First-principles data

ScGe2Sb3Te8 (Cm, No. 8), sheet, 1 ML by r²SCAN+rVV10 -> cleaving energy 0.33 J m⁻²
C7BrF4N (Pna2_1, No. 33), under 4 GPa by rVV10 -> hole effective mass mh* harmonically averaged over directions 2.367 m₀
SrGeWO6 (P312, No. 149), electrons by r²SCAN + SOC -> peak thermoelectric power factor per relaxation time at 300 K 5.8 ×10¹⁰ W/(m K² s), peak thermoelectric power factor per relaxation time at 600 K 15 ×10¹⁰ W/(m K² s), peak thermoelectric power factor per relaxation time at 900 K 22 ×10¹⁰ W/(m K² s)
SbAsO4 (I4_1/a, No. 88) by DFT-PBEsol -> elastic tensor component C44 -2.86 GPa
Ba4Sn9Bi3 (P6_3/mmc, No. 194) by r²SCAN+rVV10 -> cell volume per atom 32.2 Å3/atom
Ba2Y2CuPtO8 (Pnma, No. 62) by DFT-r2SCAN -> m*h,b 3.0 m₀
Y6NiS5 (C2/m) by DFT-r2SCAN -> C46 14.6 GPa
Hf2TiGeO8 (Cmmm) by r²SCAN+rVV10 -> calculated Eg 2.10 eV
InGaZnO4 (P2/m), Ga on Zn's site next to W on In's site, an ordered alloy by PBE0 (remark: Ga_Zn–W_In(+4) may not be converged) -> charge-state transition level (4+/3+) referenced to the VBM 2.29 eV
Nb3W2Mo (P2/m), +2.25% uniaxial strain along [001] by PET-OMat-S (machine-learned potential) -> frequency of the lowest Γ-point optical mode (negative values denote imaginary frequencies) 101.5 cm^-1
Mg5AgIn4 (P4/mmm), (105) surface, ending in Mg5AgIn4 over Mg5AgIn4 by DFT-r2SCAN -> surface energy σ 0.55 J m⁻²
W7N8 (Cmmm) by DFT-r2SCAN -> E_form -0.40 eV/atom
TeO2 (P-1) by r²SCAN+rVV10 -> effective mass of holes at 5° to the ab-plane normal 1.6 m₀, hole effective mass at 7° from the b axis 2.9 m₀, valence-band hole effective mass at an angle of 14° to a 7.6 m₀
Cs6WCl12 (R-3, No. 148) by r²SCAN+rVV10 -> calculated Eg 0.83 eV
Sc4CoPt2Zn (R-3m) by DFT-r2SCAN -> abs(CQ) for Zn 0.781 MHz, highest Zn NQR frequency 0.233 MHz
ordered Y5Ge1.5Si1.5 (P-62m, No. 189) by DFT-r2SCAN -> interband contribution to ε2 at 0.5 eV 20, interband contribution to ε2 at 0.75 eV 19, interband contribution to ε2 at 1 eV 14, interband contribution to ε2 at 1.25 eV 16, interband contribution to ε2 at 1.5 eV 21, interband contribution to ε2 at 2 eV 17
C16H13BrN2O2 (P-1, No. 2) by r²SCAN+rVV10 shifted to the HSE06 gap -> photon energy at which the direct absorption coefficient reaches 1 μm⁻¹ 4.88 eV, calculated blueshift of the absorption onset from the bandgap 0.04 eV, photon energy at which the direct absorption coefficient reaches 10 μm⁻¹ 5.11 eV, absorption coefficient at 589 nm from direct transitions 0.00 per μm, limiting efficiency of a 0.5-micrometre-thick solar cell based on the direct absorption spectrum 0.0 %
Ti5Si4 (P4_12_12, No. 92), T = 600 K by DFT-r2SCAN -> third-order force as a percentage of the second-order force for classical thermal displacements 18, % of heat-carrying phonon scattering from 4ph processes 5, percentage contribution of tunneling to thermal conductivity 11
VNi2Si3 (Fmmm) by v2-sregTM -> calculated Eg 0.00 eV
Ti10NiSb5 (I422, No. 97) by DFT-r2SCAN -> titanium 3d occupation number per atom 3.0, occupied Ti 3d band centre relative to EF -1.45 eV, nickel 3d occupation number per atom 8.8, occupied Ni 3d band centre relative to EF -2.08 eV, antimony 5s occupation number per atom 1.5, occupied Sb 5s band centre relative to EF -10.52 eV
K4Ce3TiS8 (R-3m, No. 166) by r²SCAN+rVV10 -> shortest Ti–S bond length 2.63 angstrom, shortest Ce–S bond length 2.83 angstrom, shortest K–S bond length 3.14 angstrom
Na2NiCl2F2 (C2/m, No. 12) by r²SCAN+U -> magnetization M 0.29 μB/atom
HfI4 (C2/c), I vacancy, site 8f at 0.05 0.37 0.12 by DD-RSH-CAM -> charge-state transition level (+/0) referenced to the VBM 2.29 eV, charge-state transition level (+/0) under the CBM 1.29 eV, charge-state transition level (0/-) referenced to the VBM 3.04 eV, charge-state transition level (0/-) under the CBM 0.54 eV
HfNb5 (Cmmm, No. 65) by DFT-r2SCAN -> ħω_p (intraband, unscreened) 6.37 eV, lowest bare plasma energy over all polarisations 5.25 eV, lowest-energy plasmon 10.17 eV, Q_LSP (−ε′/ε″) at 633 nm 0.36, opaque-surface solar absorptance α_sol 31 %, luminous transmittance T_lum for a 10 nm thin film 28 %